DFT results

[PBE0-1/3] Sr2MnWO6 (strontium manganese tungsten oxide) (#87) (remark: not the ground state): net magnetic moment = 5.0 μB per formula unit
[DFT-LDA] Mn6SnBi intermetallic (#187) (remark: another spin order may be lower): net magnetic moment = 11.80 μB per formula unit
[HSE06 hybrid DFT] CdGeAsP (#24): total magnetic moment per formula unit = 0.00 Bohr magnetons
[r²SCAN+U] TiOTe (#198): net moment = 0.00 μB/formula unit